Crystal; Space group; Method; Poisson ratio; Density [g/cm³]; Hydrostatic bulk modulus [GPa]
MgTiNiIr; F-43m; r²SCAN; 0.39; 9.52; 168
V14MoIr; P4/mmm; r²SCAN; 0.39; 7.77; 201
Mg7Rh2Sn2; Immm; r²SCAN; 0.32; 4.74; 62.9